[rev-vdW-DF2] Cd2SeTe (C2/m): volume of the conventional unit cell = 444.9 Å³, number of formula units Z = 4
[r2SCAN] Zn3Ga (Pm-3m): cell volume V (4 atoms) = 60.32 Å³
[r2SCAN+rVV10] Mg2InAsTe2 (P63mc): cell volume V = 1134 Å³, number of formula units Z = 6
[HSE06] Ruddlesden-Popper Sr2SnO4 (I4/mmm): unit cell volume = 206.9 Å³, number of atoms in the cell = 14